Within RPA, geikielite (MgTiO3) (R-3) (on the r2SCAN structure) is found to have a cohesive energy per atom of 5.86 eV/atom.